| Crystal | Space group | System | Method | Result |
|---|---|---|---|---|
| monoclinic Hg2AuTe2I | C2 | - | r2SCAN+rVV10 | ρ 6.81 g cm⁻³; decomposition energy (negative if stable) 122 meV atom⁻¹; atomisation energy per atom 2.05 eV per atom |
| LaPtIn | P-62m | - | DFT-r2SCAN | bulk modulus B 94 GPa |
| monoclinic Mn2VPO7 | Cm | - | PBE+U | enthalpy of formation -2.46 eV per atom |
| sudburyite (PdSb) | P63/mmc | +3% biaxial strain in the (0001) plane | DFT-PBEsol | intrinsic resistivity at 300 K 16.9 μΩ·cm |
| tetragonal CoPO4 | I-4 | - | DFT-r2SCAN | ρ 2.79 g cm⁻³; decomposition energy (negative if stable) 40 meV atom⁻¹; atomisation energy per atom 5.09 eV per atom |
| orthorhombic LiRh3 | Imm2 | - | DFT-r2SCAN | ρ 9.90 g cm⁻³; decomposition energy (negative if stable) -51 meV atom⁻¹; atomisation energy per atom 4.60 eV per atom; D(E_F) 0.80 per eV per atom |
| monoclinic KH2PO3S | Cm | - | DFT-r2SCAN | calculated minimum direct band gap 5.32 eV |
| NbTiN2 | R3m | - | DFT-PBEsol | enthalpy of formation -1.21 eV per atom |
| tetragonal KPt2Be2 | I4/mmm | - | DFT-r2SCAN | magnetization M 0.00 Bohr magnetons per atom |
| rhombohedral RaPoO3 | R3c | - | DFT-r2SCAN | ρ 8.84 g cm⁻³; decomposition energy (negative if stable) -50 meV atom⁻¹; atomisation energy per atom 4.35 eV per atom |
| tetragonal NaZnSb | P4/nmm | +2% biaxial strain in the (001) plane, other dimensions held | PET-OMAD-S (machine-learned potential) | strain-induced change in total energy 4.804 meV atom⁻¹; average in-plane stress (tensile positive) 1.537 GPa |
| B11 TiCu | - | +3% biaxial strain in the (001) plane, other dimensions held | PET-OMat-S (machine-learned potential) | strain-induced change in total energy 20.53 meV atom⁻¹; average in-plane stress (tensile positive) 7.248 GPa |